| Formula | Space group | Case | Theory | Remark | Result |
|---|---|---|---|---|---|
| Ba1 Fe2 O8 P2 | #1 | - | r2SCAN+U and HSE06 | signs depend on the cell's orientation | e31 0.05 C/m2; e32 -0.06 C/m2; e33 -0.02 C/m2; e34 -0.07 C/m2; e35 -0.08 C/m2; e36 -0.02 C/m2 |
| Ir1 O4 Y1 | #14 | - | PBEsol+U | without LO-TO splitting | highest-frequency Γ mode without LO–TO splitting 721 1/cm |
| Sc2Ni9Ga | P4/mmm | -2.4% biaxial strain in the (001) plane | HSEsol | doubtful: the cells may be in different spin or electronic states, so their differences needn't come from the stated change | average volume per atom 11.5 Å^3/atom |
| melt-quenched amorphous B0.77N0.23 (density 2.169 g/cm³) | - | - | r2SCAN+rVV10 | a learned potential made the glass | Young's modulus 228.124 GPa; ⟨CN⟩ 4.343; mean bond length ⟨d⟩ 1.674 Å; formation energy -0.233 eV/atom; p -2.314 GPa |
| LaIr2P | P6222 | - | r2SCAN | - | zz component of the La electric-field-gradient tensor in its principal axis system 13.1 ×10²¹ V/m²; η_Q(La) 0.89; unsigned quadrupole coupling constant (QCC) of La 65.1 MHz; position of the highest-frequency peak in the lanthanum NQR spectrum 12.8 MHz; zz component of the P electric-field-gradient tensor in its principal axis system -3.23 ×10²¹ V/m²; η_Q(P) 0.25 |
| KNiP3O9 | R3 | at 600 K | r2SCAN+U | - | lattice thermal conductivity along the a axis within a single 100 nm grain 1.2 W m-1 K-1; κ_L along b in a single 100 nm grain 1.2 W m-1 K-1; intragrain lattice thermal conductivity along c for a grain size of 100 nm 2.5 W m-1 K-1 |
| S1 Se2 Si1 Tl2 | #12 | - | r2SCAN+rVV10 | elastically unstable | stiffness matrix element C44 5.5 GPa; stiffness matrix element C55 16.0 GPa; stiffness matrix element C66 -1.4 GPa; stiffness matrix element C15 9.7 GPa; stiffness matrix element C25 -0.9 GPa; stiffness matrix element C35 -4.0 GPa |
| SrCa2HgF8 | Pmmm | - | r2SCAN | - | zz component of the Sr electric-field-gradient tensor in its principal axis system -1.75 ×10²¹ V/m²; η_Q(Sr) 0.26; unsigned quadrupole coupling constant (QCC) of Sr 12.9 MHz; position of the highest-frequency peak in the strontium NQR spectrum 2.13 MHz; zz component of the Ca electric-field-gradient tensor in its principal axis system 0.46 ×10²¹ V/m²; η_Q(Ca) 0.27 |
| Cd1 P1 Sb1 | #5 | temperature: 600, bands: hse06, carriers: electrons, doping: 19 | strained cells' stresses (r2SCAN+rVV10) | - | longitudinal modulus C_L as entered in AMSET 70 GPa |
| In2Al2P3As | P-4m2 | on the lattice of In2Ga2P3As | LDA | - | frequency of the lowest Γ-point optical mode (negative values denote imaginary frequencies) 49.66 1/cm |
| Ca1 Mg1 Rb2 Sb2 | #115 | neutral magnesium-on-calcium antisite, relative to the pure elements, supercell of 24 atoms | r2SCAN | - | formation enthalpy 0.85 eV |
| Al1 Co2 Si2 | #164 | neutral cobalt vacancy, in the cobalt-rich limit | r2SCAN | - | unrelaxed defect formation energy 1.44 eV; ΔM_net 0.0 μB |